Simulation summary

Within Monte Carlo on r²SCAN's valleys, ScInS3 (R3c) (bands: r2scan, direction: fastest, kelvin: 300, field: 100, length: 50) is found to have an electron v_d,max of 0.573 10⁷ cm/s, a field E at which electron v_d reaches 90% of v_max of 570 kV/cm, a drift velocity of electrons in an electric field of 100 kV/cm of 0.16 10⁷ cm/s, an average energy per electron in an electric field of 100 kV/cm of 0.043 eV, a mean electron velocity over the first 50 nm of travel (E = 100 kV/cm) of 0.16 10⁷ cm/s and a MC-simulated electron mobility μ_n along the applied field of 18 cm²/Vs.
Within Monte Carlo on r²SCAN's valleys, MgZnO2 (Pna21) (bands: r2scan, direction: fastest, kelvin: 300, field: 300, length: 50) (remark: still rising where the simulation ends) is found to have an electron v_d,max of 2.56 10⁷ cm/s.
Within ensemble Monte Carlo (on r²SCAN's valleys corrected by HSE06), 2H-SiC (P63mc) (bands: hse06, direction: fastest, kelvin: 300, field: 100, length: 50) (remark: with couplings borrowed from higher states) is found to have an electron v_d,max of 2.67 10⁷ cm/s, a field E at which electron v_d reaches 90% of v_max of 100 kV/cm, a threshold field E_th for peak electron velocity of 180 kV/cm, a percentage fall in electron velocity from its maximum on doubling the field of 23 %, a drift velocity of electrons in an electric field of 100 kV/cm of 2.40 10⁷ cm/s and an average energy per electron in an electric field of 100 kV/cm of 0.108 eV.